{"compound": "MgIn2S4", "space_group": "P-3m1", "method": "r2SCAN+rVV10", "magnetization M [μ_B/atom]": 0.00}
{"compound": "WSSe", "space_group": "R3m", "system": "sheet, 1 layer", "method": "DFT-LDA", "cleaving energy [J/m^2]": 0.22}
{"compound": "PdAl₅", "space_group": "I4/mcm", "method": "r2SCAN meta-GGA", "average volume per atom [A^3/atom]": 16.8}
{"compound": "ThIrSb", "space_group": "P6̄2m", "method": "HSE06 hybrid DFT", "computed band gap Eg [eV]": 0.00}